Computed values

* Zn2Sr2O2SeS (No. 156): r²SCAN Bader volume averaged over Sr sites 18.1 Å^3, Bader volume averaged over Zn sites 13.4 Å^3, Bader volume averaged over O sites 17.7 Å^3, Bader volume averaged over Se sites 31.9 Å^3, Bader volume averaged over S sites 28.9 Å^3
* CuPbP2O7 (No. 14): r2SCAN+U Bader volume averaged over Pb sites 20.7 Å^3, Bader volume averaged over Cu sites 10.2 Å^3, Bader volume averaged over P sites 2.8 Å^3, Bader volume averaged over O sites 14.7 Å^3
* Tl4Ni7P6O24 (No. 8): r2SCAN+U Bader volume averaged over Tl sites 25.7 Å^3, Bader volume averaged over Ni sites 9.1 Å^3, Bader volume averaged over P sites 2.8 Å^3, Bader volume averaged over O sites 13.2 Å^3
* Bi2CoTi6 (No. 189): r²SCAN Bader volume averaged over Ti sites 13.3 Å^3, Bader volume averaged over Co sites 22.3 Å^3, Bader volume averaged over Bi sites 31.4 Å^3
* AuTi5 (No. 65): r²SCAN Bader volume averaged over Au sites 28.8 Å^3
* Pa2LiRb3S6 (No. 12): r2SCAN+rVV10 Bader volume averaged over Rb sites 27.5 Å^3, Bader volume averaged over Li sites 4.4 Å^3, Bader volume averaged over Pa sites 20.5 Å^3, Bader volume averaged over S sites 34.0 Å^3
* Pd4Sc3Ca (No. 123): r²SCAN Bader volume averaged over Ca sites 14.1 Å^3, Bader volume averaged over Sc sites 10.8 Å^3, Bader volume averaged over Pd sites 26.0 Å^3
* Hf3NbAl8 (R3m): r²SCAN Bader volume averaged over Hf sites 17.1 Å^3, Bader volume averaged over Nb sites 19.8 Å^3, Bader volume averaged over Al sites 16.2 Å^3
* Zn2Ag2Sr (No. 139): r²SCAN Bader volume averaged over Sr sites 20.3 Å^3, Bader volume averaged over Ag sites 25.9 Å^3, Bader volume averaged over Zn sites 18.9 Å^3
* Y4N2Te2Se (No. 12): r²SCAN Bader volume averaged over Y sites 15.7 Å^3, Bader volume averaged over N sites 17.1 Å^3, Bader volume averaged over Te sites 44.7 Å^3, Bader volume averaged over Se sites 32.3 Å^3
* Zr2PdSi2 (C2/m): r²SCAN Bader volume averaged over Zr sites 15.1 Å^3, Bader volume averaged over Pd sites 18.9 Å^3, Bader volume averaged over Si sites 18.2 Å^3
* BaZn2Si2 (I4/mmm): r²SCAN Bader volume averaged over Ba sites 24.4 Å^3, Bader volume averaged over Zn sites 16.4 Å^3, Bader volume averaged over Si sites 22.5 Å^3
* RuHoSi (No. 62): r²SCAN Bader volume averaged over Ho sites 15.4 Å^3, Bader volume averaged over Ru sites 20.8 Å^3, Bader volume averaged over Si sites 16.5 Å^3
* PuAgTlCl6 (No. 163): r2SCAN+U Bader volume averaged over Tl sites 33.6 Å^3, Bader volume averaged over Ag sites 19.6 Å^3, Bader volume averaged over Pu sites 18.1 Å^3, Bader volume averaged over Cl sites 33.4 Å^3
* Sr2Pd3PtGe4 (P-4m2): r²SCAN Bader volume averaged over Sr sites 18.0 Å^3, Bader volume averaged over Pd sites 21.3 Å^3, Bader volume averaged over Pt sites 23.8 Å^3, Bader volume averaged over Ge sites 18.4 Å^3
* YbPdBi (F-43m): r2SCAN+rVV10 Bader volume averaged over Yb sites 16.8 Å^3, Bader volume averaged over Pd sites 23.7 Å^3, Bader volume averaged over Bi sites 33.4 Å^3